Computed values

formula  space group  theory  result
Hg·NH3  Aem2  r²SCAN+rVV10  reflectance at 450 nm 51 %; reflectance at 550 nm 38 %; reflectance at 633 nm 32 %; reflectance at 650 nm 30 %
C17H13BrClNO  P-1  r²SCAN+rVV10 shifted to the HSE06 gap  index of refraction at 35° to the a-axis for a wavelength of 589 nm 1.76; refractive index at 589 nm at 22° to the c axis 1.91; refractive index at 589 nm for light polarized at 37° to b 2.21